hexagonal Ni11Sc3Ge4 (P6_3/mmc) by r2SCAN → E_above_hull 55 meV atom⁻¹, cohesive energy 4.83 eV/atom, D(E_F) 0.78 per eV per atom, band-structure Sommerfeld coefficient γ_band 33.1 mJ/(mol K²), mass density 7.64 g/cc
K2ReH9 (P-62m) by r2SCAN → phonon entropy S_ph(50 K) 29 J/(mol K), phonon entropy S_ph(100 K) 70 J/(mol K), phonon entropy S_ph(200 K) 130 J/(mol K), phonon entropy S_ph(298 K) 176 J/(mol K), phonon entropy S_ph(600 K) 293 J/(mol K), phonon entropy S_ph(1000 K) 408 J/(mol K)
La2Au15Sn2 (R-3m) by r2SCAN → E_above_hull 53 meV atom⁻¹, cohesive energy 3.79 eV/atom, D(E_F) 0.44 per eV per atom, band-structure Sommerfeld coefficient γ_band 19.6 mJ/(mol K²), mass density 14.85 g/cc, formation energy with SOC -0.339 eV/atom
tetragonal FeTi10As5 (I422) by r2SCAN → E_above_hull 36 meV atom⁻¹, cohesive energy 4.97 eV/atom, D(E_F) 0.65 per eV per atom, band-structure Sommerfeld coefficient γ_band 24.5 mJ/(mol K²), mass density 6.12 g/cc
CuZnSeS (R3m) by r2SCAN → E_above_hull 82 meV atom⁻¹, cohesive energy 3.22 eV/atom, D(E_F) 0.54 per eV per atom, band-structure Sommerfeld coefficient γ_band 5.08 mJ/(mol K²), mass density 5.03 g/cc
monoclinic CuAsSe4 (C2/c) by PBEsol+DMFT → electronic specific heat coefficient 1.560 mJ/(mol K²)
trigonal Ta10Ge6B (P-31m) by r2SCAN → E_above_hull 0.0 meV atom⁻¹, cohesive energy 6.89 eV/atom, D(E_F) 0.37 per eV per atom, band-structure Sommerfeld coefficient γ_band 14.8 mJ/(mol K²), mass density 13.95 g/cc, formation energy with SOC -0.486 eV/atom
tetragonal Ga2InZr (P4/mmm) by r2SCAN → E_above_hull 99 meV atom⁻¹, cohesive energy 3.82 eV/atom, D(E_F) 0.40 per eV per atom, band-structure Sommerfeld coefficient γ_band 3.76 mJ/(mol K²), mass density 7.59 g/cc
cubic CuRuSc2 (Fm-3m) by r2SCAN → E_above_hull 15 meV atom⁻¹, cohesive energy 5.04 eV/atom, D(E_F) 0.56 per eV per atom, band-structure Sommerfeld coefficient γ_band 5.24 mJ/(mol K²), mass density 6.39 g/cc
monoclinic HfSn2SiO8 (C2/m) by PBEsol → softest optical mode frequency at q = 0 (negative if unstable) 62.90 1/cm, one-third of the trace of the high-frequency dielectric tensor 4.398, mean linear expansion coefficient α at 300 K 2.895 ppm/K, mode-averaged Grüneisen parameter at T = 300 K 0.668, heat capacity at 300 K under constant pressure 217.1 J/(mol K), 298.15 K entropy 203.5 J/(mol K)
tetragonal HfZnCu2S4 (I-42m) by r2SCAN → C_V,m at 50 K 62.4 J/(mol K), C_V,m at 100 K 112.0 J/(mol K), C_V,m at 200 K 164.0 J/(mol K), C_V,m at 298 K 181.6 J/(mol K), C_V,m at 600 K 194.4 J/(mol K), C_V,m at 1000 K 197.6 J/(mol K)
trigonal NbHf2Se2Te4 (P3m1), +0.5% [11-20] uniaxial strain by PBEsol+DMFT → electronic specific heat coefficient 11.034 mJ/(mol K²)